Simulation summary

With r2SCAN+rVV10, we obtain for Cu2GeSeS2 (Cc) a theoretical Kane parameter E_p for the transition across the lowest direct bandgap of 1.31 eV. With r2SCAN, we obtain for AuSr2O3 (Cmcm) a theoretical Kane parameter E_p for the transition across the lowest direct bandgap of 1.19 eV.